Calculated properties

Within r2SCAN+U, Mn1 O6 Sr2 Tc1 [P4/mmm] is found to have a mean atomic volume of 11.8 Å^3/atom. O1 Sr4 Te3 [Pm3̄m] was studied in DFT (LDA), where its mean atomic volume equals 31.3 Å^3/atom. Br3 Cl2 Sc1 [C2/m] was studied in r2SCAN+rVV10, where its computed smallest valence-to-conduction band separation at the same k-point equals 1.54 eV. NaReO4 [I41/a] was studied in r2SCAN+rVV10, where its mean atomic volume equals 13.3 Å^3/atom. Pd4 Rh1 Zn5 [P4/m] (non-spin-polarized) was studied in DFT (r2SCAN), where its mass per unit volume equals 10.33 g/cm3, its atomisation energy per atom equals 3.51 eV per atom and its N(EF) equals 0.20 per eV per atom. Within a fit to the RPA's screening (on r2SCAN's bands), cadmium chloride (CdCl₂) [R3̄m] is found to have an inverse screening length of 1.32 Å⁻¹. Within DFT (LDA), B2 TiFe (keeping the TiRe lattice) is found to have a net magnetic moment μ of 0.00 μ_B/atom. H6 S1 Si3 [P1] was studied in r2SCAN+rVV10, where its net magnetic moment μ equals 0.00 μ_B/atom. C1 Ta1 Ti1 [P3m1] was studied in DFT (PBEsol), where its lowest ω_opt(Γ) (< 0 if imaginary) equals 168.9 1/cm. Within PET-OMAD-S (machine-learned potential), TaP [I41md] (at 4 GPa) is found to have a Hill shear modulus of 113.5 GPa, an aggregate Young's modulus Y (VRH) of 290.2 GPa, an elastic constant C11 of 360.1 GPa, an elastic constant C12 of 185.7 GPa, an elastic constant C13 of 152.4 GPa and an elastic constant C33 of 290.0 GPa. Within PBEsol+DMFT at 600 K, manganese metasilicate (MnSiO₃) [R3̄] (double counting: following, kelvin: 600) is found to have a proportion of states on the magnetic ions at the poorer edge of the DMFT band gap, defined as 0 if the gap is absent or set by a broad band of 0.0 % and an average long-lived magnetic moment of the Mn atoms from DMFT of 4.8 μB. Within PBEsol with the coupling to phonons, La2Ga2Te [P63/mmc] is found to have a linear specific heat coefficient of 3.32 mJ/(mol K²). Within DFT (PBE), LiSrP [Pnma] is found to have a mass per unit volume of 3.19 g/cm3, an energy relative to the most stable decomposition products of -56 meV atom⁻¹ and an atomisation energy per atom of 3.23 eV per atom. Au4 Ba1 Sn12 [Im3̄] was studied in DFT (r2SCAN), where its mass per unit volume equals 8.64 g/cm3, its energy relative to the most stable decomposition products equals -9 meV atom⁻¹, its atomisation energy per atom equals 3.46 eV per atom and its N(EF) equals 0.33 per eV per atom. Within PBE+D3(BJ), a sheet of HfSSe [P3m1] (1 layer) is found to have a surface ionisation energy of 5.73 eV. In experiments on Cl7 K3 Mn2 (I4/mmm), the density is 2.47 g/cm³ (Cl7 K3 Mn2 type, tetragonal, X-ray density). Cl7 K3 Mn2 [I4/mmm] was studied in r2SCAN+U+rVV10, where its mass per unit volume equals 2.50 g/cm3 and its energy relative to the most stable decomposition products equals 19 meV atom⁻¹. Within DFT (r2SCAN), sodium tetrachloropalladate (Na₂PdCl₄) [P4/mmm] is found to have an ε∞ of 3.02. Within PET-OMAD-S (machine-learned potential), LiBeAs [P4/nmm] is found to have a formation energy per atom of -0.50 eV per atom. F1 N1 Re1 [P2₁/c] was studied in DFT (r2SCAN), where its mass per unit volume equals 10.73 g/cm3, its atomisation energy per atom equals 5.38 eV per atom and its N(EF) equals 0.27 per eV per atom. When Ta2C (P-3m1) at ambient pressure is measured, the resistivity is 49 μΩ cm (293 K). alpha-Ta2C [P-3m1] (at 3 GPa) was studied in DFT (r2SCAN), where its phonon-limited in-plane resistivity ρab at room temperature equals 14.68 μΩ·cm, its phonon-limited resistivity along the c axis at room temperature equals 11.63 μΩ·cm, its dimensionless electron–phonon coupling λel-ph equals 0.193 and its electron MFP at room temperature equals 18.28 nm. Ba1 Br5 La1 [P2₁/m] was studied in r2SCAN+rVV10, where its mass per unit volume equals 4.49 g/cm3, its energy relative to the most stable decomposition products equals 95 meV atom⁻¹ and its atomisation energy per atom equals 4.30 eV per atom. Within DFT (LDA), Ca1 Ni2 Si2 [I4/mmm] is found to have a mean atomic volume of 14.5 Å^3/atom. NaNGeO [R3m] was studied in DFT (PBEsol) (remark: doubtful: the cell is unstable against strain in DFT), where its elastic constant C11 equals 32.10 GPa, its elastic constant C12 equals 15.48 GPa, its elastic constant C13 equals 16.83 GPa, its elastic constant C33 equals 89.62 GPa and its elastic constant C44 equals -86.67 GPa. Within an independent-particle absorption spectrum (r2SCAN+D4, shifted to HSE06's gap), Br2 N1 Nb1 [Imm2] is found to have a high-frequency dielectric constant ε∞ in the independent-particle approximation of 5.24 and a computed offset of the absorption edge above Eg of 0.27 eV.